First-principles data

NiAs-type AlAs in #194 by r2SCAN+D3(BJ) (remark: doubtful: it includes the strain energy of another functional's geometry) -> heat of formation -0.32 eV per atom [measured: AlAs (F-43m): formation enthalpy -27.8 kcal/mol (298 K)]
Tl3VS4 in I-43m by r2SCAN+rVV10 -> heat of formation -0.72 eV per atom
AlSn<sub>6</sub>O<sub>8</sub> in #216 by DFT (r2SCAN) -> heat of formation -1.63 eV per atom
Sr2Pd2GeSi in P4mm by vdW-DF2 (remark: doubtful: it includes the strain energy of another functional's geometry) -> heat of formation -0.53 eV per atom
ScZrV<sub>2</sub>P<sub>2</sub> in #107 by r2SCAN+SOC -> heat of formation -1.22 eV per atom
CdIn4Sb4S in Cm by r2SCAN+rVV10 -> heat of formation -0.28 eV per atom
SrSn<sub>2</sub>Bi<sub>2</sub> in #11 by r2SCAN+rVV10 -> heat of formation -0.35 eV per atom
LaSc<sub>2</sub>In<sub>3</sub>N<sub>6</sub> in #156 by DFT (LDA) (remark: doubtful: it includes the strain energy of another functional's geometry) -> heat of formation -0.94 eV per atom
Zr<sub>4</sub>Co<sub>2</sub>In<sub>4</sub>Ga in #10 by DFT (r2SCAN) -> heat of formation -0.41 eV per atom
Ti<sub>2</sub>CrIr<sub>2</sub>CuGa<sub>2</sub> in #115 by SevenNet-l3i5 (machine-learned potential) -> heat of formation -0.58 eV per atom
Y<sub>7</sub>S<sub>8</sub> in #225 by DFT (r2SCAN) -> heat of formation -2.35 eV per atom
Sr<sub>8</sub>SnPbO<sub>12</sub> in #148 by DFT-PBEsol -> heat of formation -2.49 eV per atom
CaLaCu in #107 by r2SCAN+rVV10 -> heat of formation -0.01 eV per atom
SrAgAl<sub>2</sub> in #63 by DFT (r2SCAN) -> heat of formation -0.27 eV per atom
FeIn2SnO6 in R3 by r2SCAN+rVV10 (remark: doubtful: it includes the strain energy of another functional's geometry) -> heat of formation -1.74 eV per atom
Ba<sub>2</sub>Y<sub>2</sub>Bi<sub>2</sub>S in #139 by r2SCAN+rVV10 -> heat of formation -1.40 eV per atom
InAlBAs3 in Pmn21 by DFT-PBEsol -> heat of formation -0.05 eV per atom
PuF<sub>5</sub> in #87 by r2SCAN+rVV10 -> heat of formation -3.38 eV per atom
Sr2CuAg3Te4 in C222 by WC (remark: doubtful: it includes the strain energy of another functional's geometry) -> heat of formation -0.63 eV per atom
In7IrTaO8 in F-43m by DFT (r2SCAN) -> heat of formation -1.66 eV per atom
hexagonal YGaO<sub>3</sub> in #185 by MACE-MPA-0 (machine-learned potential) -> heat of formation -2.89 eV per atom
TaW<sub>2</sub>Al in #225 by hybrid DFT (HSE06) (remark: doubtful: it includes the strain energy of another functional's geometry) -> heat of formation 0.17 eV per atom
Sc<sub>2</sub>CSb in #166 by DFT (r2SCAN) -> heat of formation -0.86 eV per atom
YCu3O3 in Im-3 by r2SCANh -> heat of formation -1.66 eV per atom